Simulation summary

We ran r2SCAN meta-GGA on SrAl2Ge2 (space group P-3m1) and found that its formation energy is -0.49 eV per atom.